formula	symmetry	theory	energy of formation [eV/atom]
CsSnVSe4 (cesium tin vanadium selenide)	P-1	r²SCAN+rVV10	-0.88